{"formula": "CuS4ScZr", "sg": "Imma, #74", "xc": "r2SCAN with spin–orbit coupling", "remark": "The undoped crystal's own electrons and holes change the coefficient by 10 μV/K or more up to 10¹⁹ per cm³ at 300 K, up to 10²⁰ at 600 K and up to 10²⁰ at 900 K, and the second set's often at heavier doping and lower temperature too. Those values, of which some even have their sign reversed, hang on the gap, and on giving electrons and holes the same relaxation time. r2SCAN usually makes a gap too narrow. HSE06 gives these bands a gap of 0.74 eV", "undoped Seebeck coefficient α at 300 K (scattering rate ∝ DOS) [uV/K]": -156, "undoped Seebeck coefficient α at 600 K (scattering rate ∝ DOS) [uV/K]": -102, "undoped Seebeck coefficient α at 900 K (scattering rate ∝ DOS) [uV/K]": -82}
{"formula": "O4SiZn2 phase IV", "case": "O vacancy", "xc": "the study of a defect in DD-RSH-CAM (with r2SCAN's lattice and size correction)", "distance of the deepest charge transition level from the closer band edge, calculated with DD-RSH-CAM [eV]": 2.36, "DD-RSH-CAM depth of the anion-vacancy donor level below the CBM [eV]": 2.36}
{"formula": "Mn2InCrS6", "sg": "C2/c", "xc": "r2SCAN+rVV10", "ρ [g cm⁻³]": 3.92, "energy of cohesion [eV/atom]": 4.06, "Fermi-level density of states [per eV per atom]": 0.249}
{"formula": "monoclinic F6FeNa3", "xc": "hybrid DFT (HSE06)", "calculated E_g (direct) [eV]": 5.39}
{"formula": "Au2RhZn2", "sg": "Cmmm, #65", "xc": "DFT (r2SCAN)", "ΔH_f [eV/atom]": -0.30}
{"formula": "CaZrNi2", "sg": "P4/mmm", "xc": "DFT (r2SCAN)", "unsigned quadrupole coupling constant (QCC) of Zr [MHz]": 32.1, "highest zero-field quadrupole resonance frequency of the Zr nuclei [MHz]": 9.62, "electric field gradient V_zz at Ni [×10²¹ V/m²]": -4.58, "η of the EFG at Ni": 0.00, "unsigned quadrupole coupling constant (QCC) of Ni [MHz]": 17.9, "highest zero-field quadrupole resonance frequency of the Ni nuclei [MHz]": 8.97}
{"formula": "AlLa3O6", "sg": "Cmc2_1, #36", "case": "Zr incorporated on the La sublattice, site 8b at 0.19 0.39 0.04, in the growth that favours it most", "xc": "r2SCAN with HSE06 band edges", "ΔE_f(q = +1) with the Fermi energy at the VBM [eV]": -2.95, "ΔE_f(q = 0) with the Fermi energy at the VBM [eV]": 2.00, "ΔE_f(q = -1) with the Fermi energy at the VBM [eV]": 6.96}
{"formula": "KTiVF6", "sg": "C2/c", "xc": "hybrid DFT (HSE06)", "magnitude of the largest V magnetic moment within atomic spheres [μ_B]": 2.28, "magnitude of the largest Ti magnetic moment within atomic spheres [μ_B]": 0.73}
{"formula": "C29H29NO8S2", "sg": "P1, #1", "xc": "r2SCAN+rVV10", "bandgap pressure coefficient α_P [meV/GPa]": -44.1, "calculated band-gap deformation potential dE_g/d ln V [eV]": 0.53, "calculated volume deformation potential of the minimum direct band gap [eV]": 0.53, "K [GPa]": 12.0}
{"formula": "Ge2O6Si", "sg": "C2/c, #15", "case": "Cl incorporated on the O sublattice, site 8f at 0.25 0.05 0.71", "xc": "r2SCAN with HSE06 band edges", "ZPL energy for hole capture by the -1 charge state [eV]": 3.47}
{"formula": "film of monoclinic TiS3(001) on cubic SrO(100)", "xc": "r2SCAN+rVV10", "work of separation [J/m2]": 0.428, "d_min (film–substrate) [Å]": 3.31, "interface dipole [eV]": 0.972}
{"formula": "Cs2LiNaTe2", "sg": "Ibam, #72", "xc": "r2SCAN with spin–orbit coupling", "valence-band spin splitting Δ_v [meV]": 0.00, "spin-splitting parameter α of the valence band [eV Å]": 0.00, "conduction-band spin splitting [meV]": 0.00, "k-linear conduction-band spin-splitting coefficient [eV Å]": 0.00}
{"formula": "Br2Li4S", "sg": "P4_122, #91", "xc": "r2SCAN shifted to the HSE06 gap", "photon energy at which the direct absorption coefficient reaches 1 μm⁻¹ [eV]": 4.58, "calculated E_onset − E_g [eV]": 0.39, "photon energy at which the direct absorption coefficient reaches 10 μm⁻¹ [eV]": 5.93, "α_direct at λ = 589 nm [per μm]": 0.00, "limiting efficiency of a 0.5-micrometre-thick solar cell based on the direct absorption spectrum [%]": 0.0}
{"formula": "SrPtPoO6", "sg": "P312", "case": "(11-20) surface, 8.1 Å film", "xc": "r2SCAN+D3(BJ)", "surface electron affinity (EA) [eV]": 5.65}
{"formula": "Mo2PSi", "sg": "Imm2, #44", "xc": "DFT (r2SCAN)", "lightness (L*)": 74, "colour parameter a*": 1, "CIE 1976 b* coordinate": -5, "C*": 5}
{"formula": "BaFe2Ga9", "sg": "P6/mmm", "xc": "DFT (r2SCAN)", "electric field gradient V_zz at Ba [×10²¹ V/m²]": 1.74, "η of the EFG at Ba": 0.00, "unsigned quadrupole coupling constant (QCC) of Ba [MHz]": 9.93, "highest zero-field quadrupole resonance frequency of the Ba nuclei [MHz]": 4.97, "electric field gradient V_zz at Fe [×10²¹ V/m²]": 6.37, "η of the EFG at Fe": 0.00}